Simulation summary

compound; space group; functional; remark; result; measured
V2CuSn; I4/mcm, no. 140; r2SCAN; -; "largest atom-resolved magnetic moment 1.96 μB; magnetization 0.00 T; magnitude of the spin polarization at the Fermi level 0.00 %; energy advantage of parallel spin alignment over the best alternative arrangement -211 meV per magnetic atom"; -
SrCuS2O6; P21; HSE06; the magnetic order is undecided; "largest atom-resolved magnetic moment 0.67 μB; magnetization 0.04 T"; -
TiCo3; I4/mmm; r2SCAN; -; "largest atom-resolved magnetic moment 1.61 μB; magnetization 0.91 T; magnitude of the spin polarization at the Fermi level 65 %"; -
RhPt3; I4/mmm; r2SCAN; -; "largest atom-resolved magnetic moment 1.00 μB; magnetization 0.41 T; magnitude of the spin polarization at the Fermi level 7 %; energy advantage of parallel spin alignment over the best alternative arrangement 51 meV per magnetic atom"; -
Fe5NiGa6; Cmmm, no. 65; r2SCAN; -; "largest atom-resolved magnetic moment 2.63 μB; magnetization 0.18 T; magnitude of the spin polarization at the Fermi level 10 %; energy advantage of parallel spin alignment over the best alternative arrangement -123 meV per magnetic atom"; -
UGeO4; I41/amd, no. 141; r2SCAN+U; -; "largest atom-resolved magnetic moment 1.69 μB; magnetization 0.00 T; energy advantage of parallel spin alignment over the best alternative arrangement -6 meV per magnetic atom"; -
Ta4BSe8; R3m; r2SCAN; the magnetic order is undecided; "largest atom-resolved magnetic moment 0.22 μB; magnetization 0.04 T"; -
Ag2MnSiSe4; Pmn21, no. 31; r2SCAN+rVV10; -; "largest atom-resolved magnetic moment 4.26 μB; magnetization 0.00 T; energy advantage of parallel spin alignment over the best alternative arrangement -6 meV per magnetic atom"; -
Nb2SiO4; Fd-3m; r2SCAN; -; "largest atom-resolved magnetic moment 0.33 μB; magnetization 0.00 T; magnitude of the spin polarization at the Fermi level 0.00 %; energy advantage of parallel spin alignment over the best alternative arrangement -10 meV per magnetic atom"; -
Nb2Fe3Co; P63/mmc; r2SCAN+rVV10; the magnetic order is undecided; "largest atom-resolved magnetic moment 2.57 μB; magnetization 1.26 T; magnitude of the spin polarization at the Fermi level 13 %; energy advantage of parallel spin alignment over the best alternative arrangement 2 meV per magnetic atom"; -
Au2MnAl; Fm-3m; r2SCAN; the magnetic order is undecided; "largest atom-resolved magnetic moment 4.11 μB; magnetization 0.75 T; magnitude of the spin polarization at the Fermi level 31 %; energy advantage of parallel spin alignment over the best alternative arrangement 5 meV per magnetic atom"; saturation magnetisation 0.406 T (low temperature, T to 0 K)
VB2O4; P21/c, no. 14; r2SCAN+U+rVV10; -; "largest atom-resolved magnetic moment 2.23 μB; magnetization 0.00 T; energy advantage of parallel spin alignment over the best alternative arrangement -11 meV per magnetic atom"; -
Sr2MgMn2As2O2; I4/mmm, no. 139; r2SCAN; -; "largest atom-resolved magnetic moment 3.90 μB; magnetization 0.00 T; energy advantage of parallel spin alignment over the best alternative arrangement -506 meV per magnetic atom"; -
BaLa5Ir3; C2/m; r2SCAN; -; "largest atom-resolved magnetic moment 0.20 μB; magnetization 0.00 T; magnitude of the spin polarization at the Fermi level 0.00 %; energy advantage of parallel spin alignment over the best alternative arrangement -5 meV per magnetic atom"; -
Fe11Co7Al2; P4/mmm, no. 123; r2SCAN; the magnetic order is undecided; "largest atom-resolved magnetic moment 3.02 μB; magnetization 2.05 T; magnitude of the spin polarization at the Fermi level 17 %; energy advantage of parallel spin alignment over the best alternative arrangement 4 meV per magnetic atom"; -
Ni9Pt7; R-3m, no. 166; r2SCAN; -; "largest atom-resolved magnetic moment 1.01 μB; magnetization 0.53 T; magnitude of the spin polarization at the Fermi level 49 %; energy advantage of parallel spin alignment over the best alternative arrangement 16 meV per magnetic atom"; -